DFT results

We ran r²SCAN on Fe3ZnAl4 [P4/mmm] and found that its real part ε_1 of the complex permittivity for 633 nm light is 6.6 and its dielectric loss factor ε″ at 633 nm wavelength is 24.